Simulation summary

Formula & Space group & Functional & Result \\
\hline
V4CoPt5 & Pmmm & DFT (r2SCAN) & E above hull 58 meV/atom; E$_{coh}$ 5.71 eV atom⁻¹; electronic density of states at the Fermi level N(E$_F$) 0.68 per eV per atom; bare Sommerfeld coefficient 16.1 mJ/(mol K²); density 14.62 g/cm3; formation energy E$_f$ calculated with spin–orbit coupling (SOC) -0.528 eV atom⁻¹ \\
Ti$_3$NiAl$_3$Si$_2$ & P$\bar{6}$2m & DFT (r2SCAN) & E above hull 82 meV/atom; E$_{coh}$ 4.92 eV atom⁻¹; electronic density of states at the Fermi level N(E$_F$) 0.67 per eV per atom; bare Sommerfeld coefficient 14.22 mJ/(mol K²); density 4.31 g/cm3 \\
Pd$_2$Au$_3$ & P4/mmm & DFT (r2SCAN) & E above hull 33 meV/atom; E$_{coh}$ 3.77 eV atom⁻¹; electronic density of states at the Fermi level N(E$_F$) 0.37 per eV per atom; bare Sommerfeld coefficient 4.40 mJ/(mol K²); density 16.12 g/cm3; formation energy E$_f$ calculated with spin–orbit coupling (SOC) -0.080 eV atom⁻¹ \\
SrZn$_2$Ga$_5$ & Immm & DFT (r2SCAN) & E above hull 88 meV/atom; E$_{coh}$ 2.59 eV atom⁻¹; electronic density of states at the Fermi level N(E$_F$) 0.22 per eV per atom; bare Sommerfeld coefficient 4.16 mJ/(mol K²); density 6.07 g/cm3 \\
SnTaV$_2$O$_8$ & Cmmm & r2SCAN+U & E above hull 49 meV/atom; electronic density of states at the Fermi level N(E$_F$) 0.13 per eV per atom; bare Sommerfeld coefficient 3.7 mJ/(mol K²); density 6.66 g/cm3; formation energy E$_f$ calculated with spin–orbit coupling (SOC) -2.535 eV atom⁻¹ \\
Hf$_6$Al$_7$ & R$\bar{3}$m & DFT (r2SCAN) & E above hull 0.0 meV/atom; E$_{coh}$ 5.36 eV atom⁻¹; electronic density of states at the Fermi level N(E$_F$) 0.39 per eV per atom; bare Sommerfeld coefficient 11.8 mJ/(mol K²); density 8.86 g/cm3; formation energy E$_f$ calculated with spin–orbit coupling (SOC) -0.490 eV atom⁻¹ \\
SrY2Au2 & P4/mbm & DFT (r2SCAN) & E above hull 123 meV/atom; E$_{coh}$ 4.03 eV atom⁻¹; electronic density of states at the Fermi level N(E$_F$) 0.93 per eV per atom; bare Sommerfeld coefficient 11.00 mJ/(mol K²); density 8.08 g/cm3; formation energy E$_f$ calculated with spin–orbit coupling (SOC) -0.681 eV atom⁻¹ \\
Ca$_3$Y$_5$Se$_8$ & R$\bar{3}$m & DFT (r2SCAN) & E above hull 17 meV/atom; E$_{coh}$ 5.06 eV atom⁻¹; electronic density of states at the Fermi level N(E$_F$) 0.33 per eV per atom; bare Sommerfeld coefficient 12.3 mJ/(mol K²); density 5.07 g/cm3 \\